First-principles data

r²SCAN predicts that Ba2NaO (Cmme) has a T_c using a Morel–Anderson pseudopotential μ* of 0.10 of 0.00 K and a T_c using a Morel–Anderson pseudopotential μ* of 0.16 of 0.00 K.
HSE predicts that BiAu2Ba2Sb (P-6m2) has a calculated E_gap with SO coupling of 0.00 eV.